First-principles data

- Ba2CuAsBi (Cmc21, orthorhombic): MACE-MPA-0 (machine-learned potential) volume of the unit cell (Z = 4) 693.4 Å³, volume per atom 34.67 Å³
- Ba2Y2LiAg3 (I4mm): SevenNet-l3i5 (machine-learned potential) volume of the unit cell (16 atoms) 486.3 Å³, volume per atom 30.40 Å³
- KNaZn2P2 (P-3m1): DFT-LDA volume of the unit cell 123.5 Å³, number of formula units Z 1
- CaPaSb2 (I41/amd, tetragonal): r2SCAN meta-GGA volume of the unit cell (16 atoms) 512.0 Å³
- Zr2InAl (P4/mmm, tetragonal): PET-MAD-S 1.6 (machine-learned potential) volume of the unit cell (4 atoms) 82.27 Å³
- MgZnW2O8 (P2, monoclinic): r2SCAN meta-GGA volume of the unit cell 131.9 Å³, number of formula units Z 1
- Mg2ZnO3 (Pmmm): DFT (PBEsol) volume of the unit cell (Z = 2) 113.7 Å³
- CaNi2 (P6/mmm, hexagonal): r2SCAN meta-GGA volume of the unit cell 53.16 Å³, number of atoms in the cell 3
- AuCuF6 (R-3, rhombohedral): PET-MAD-S 1.6 (machine-learned potential) volume of the unit cell (hexagonal axes) 324.7 Å³, number of atoms in the cell 24, volume per atom 13.53 Å³
- Ba3Sc2O7 (I4/mmm, tetragonal): LAK volume of the unit cell 389.7 Å³, number of atoms in the cell 24, volume per atom 16.24 Å³
- Eu3Ge2As4 (P21/c): r²SCAN+rVV10 volume of the unit cell 911.2 Å³, number of atoms in the cell 36
- V2OBr2 (I4/mmm, tetragonal): r²SCAN+U+rVV10 volume of the unit cell (10 atoms) 199.9 Å³, volume per atom 19.99 Å³